Calculated properties

We ran r2SCAN+rVV10 on the Nb(110)–FeB-type HfSi(210) interface (remark: this method failed its lab check) and found that its work of separation is 3.87 J/m², its work of adhesion (at most twice the metal's surface energy) is 3.87 J/m² and its contact angle is 56 degrees.
When AuZnGa (F-43m) is calculated with r2SCAN, the states at the Fermi level is 0.32 per eV per atom.
We ran r2SCAN+rVV10 with HSE06 band edges on Hg vacancy in Hg3CdS4 (I-42m) (site 4d at 0 0.5 0.25) (remark: further charges may be stable) and found that its transition level above valence band (+4/+2) is 0.20 eV, its transition level below conduction band (+4/+2) is 0.62 eV, its transition level above valence band (+2/0) is 0.39 eV, its transition level below conduction band (+2/0) is 0.43 eV, its transition level above valence band (0/-2) is 0.61 eV and its transition level below conduction band (0/-2) is 0.21 eV.
We ran r2SCAN+rVV10 on the LiNbO2(0001)/MgF2(100) interface and found that its work of separation is 0.365 J/m², its shortest distance across is 1.93 Å and its interface dipole is -1.13 eV.
When the cerium actinium sulfide CeAcS3 (Pnma) is calculated with r2SCAN+rVV10, the largest spin moment within a sphere is 0.98 μB and the best other order less best altermagnet is -1.1 meV per magnetic atom.
When CaAgScF6 (P42nm) is calculated with r2SCAN, the nearest neighbours (Sc–F) is 2.02 Å, the nearest neighbours (Ca–F) is 2.24 Å and the nearest neighbours (Ag–F) is 2.37 Å.
When Bi2CuSe3Cl (P2_1/m) is calculated with r2SCAN+rVV10, the volume is 25.2 Å³ per atom.
We ran r2SCAN+rVV10 on Ni2CoS6 (C2/m) and found that its mean Bader basin volume (Ni) is 9.0 Å³, its mean Bader basin volume (Co) is 8.9 Å³ and its mean Bader basin volume (S) is 20.1 Å³.
When BaScF6 (R-3m) is calculated with r2SCAN, the mean Bader charge (Ba) is 1.78 e, the mean Bader charge (Sc) is 2.24 e and the mean Bader charge (F) is -0.67 e.
When the rubidium zinc manganese chloride RbZnMnCl5 (C2/c) is calculated with r2SCAN+U+rVV10, the field gradient Vzz (Rb) is 4.13 ×10²¹ V/m², the field gradient's asymmetry (Rb) is 0.17, the quadrupole coupling size (Rb) is 13.3 MHz, the highest NQR line (Rb) is 6.70 MHz, the field gradient Vzz (Zn) is -1.24 ×10²¹ V/m² and the field gradient's asymmetry (Zn) is 0.65.
We ran r2SCAN on the gadolinium iron carbide GdFeC2 (Amm2) and found that its nearest neighbours (C–C) is 1.41 Å, its nearest neighbours (Fe–C) is 1.92 Å and its nearest neighbours (Gd–C) is 2.63 Å.
We ran r2SCAN+U on the barium iron hafnium oxide Ba3Fe2HfO8 (P-3m1) and found that its net magnetic moment is 0.00 μB per atom.